Calculated properties

PBEsol run on Fe2Ni3Pt [P4/mmm] finished: volume of the conventional unit cell = 69.64 Å³, number of formula units Z = 1
HSE06 run on TiSnO4 [I4_1md] finished: unit cell volume = 268.7 Å³, number of formula units Z = 4
r2SCAN run on ordered Hg0.2Zn0.8Se0.4Te0.6 [R3m] finished: cell volume (hexagonal axes, 30 atoms) = 824.6 Å³
r2SCAN+D3(BJ)-ATM run on K2CdZrO4 [I-4] finished: cell volume = 291.1 Å³, number of atoms in the cell = 16, volume per atom = 18.19 Å³